perturbation theory (r²SCAN) run on In2GeS (space group I-42d, no. 122) finished: electronic dielectric constant supplied to AMSET = 11.9
PET-OMat-S (machine-learned potential) run on W-Ru-Co compound W2RuCo5 (space group Amm2, no. 38), ε = +3% along [010], all other strain components zero finished: E_strain = 13.81 meV atom⁻¹, uniaxial stress σ (positive in tension) = 11.74 GPa
r²SCAN with HSE06 band edges run on calcium copper arsenide (CaCuAs) (space group P6_3/mmc, no. 194), point defect As_{i}, growth conditions giving the lowest defect formation energy (remark: further charges may be stable) finished: defect formation energy at mid-gap = 1.12 eV
r²SCAN with spin–orbit coupling run on Hf2Fe2Co5 (space group Fmmm) finished: orbital moment per Hf atom (M ∥ c) = -0.024 Bohr magnetons, orbital moment per Fe atom (M ∥ c) = 0.058 Bohr magnetons, m_orb(Fe) for M ∥ a = 0.062 Bohr magnetons
DFT-r2SCAN run on Co-Ni-Cu compound CoNi2Cu2 (space group P-3m1, no. 164) finished: reflectance at 450 nm = 61 %, reflectance at 550 nm = 65 %, reflectance at 633 nm = 68 %, reflectance at 650 nm = 69 %
r²SCAN+D3(BJ) run on cesium rubidium telluride (CsRbTe) (space group P4/nmm, no. 129), +1.5% (001) biaxial strain finished: theoretical E_gap = 2.21 eV
r²SCAN+rVV10 run on chalcopyrite BeGeP2, (101)-oriented surface finished: surface energy γ = 1.32 J/m²
r²SCAN+rVV10 run on C8H8Ag2N4O5S (space group P-1, no. 2) finished: hole effective mass at 8 degrees from the crystallographic a direction = 8.8 mₑ, hole mass 16° off [1−11] = 23 mₑ, hole mass 21° off [1−1−1] = 35 mₑ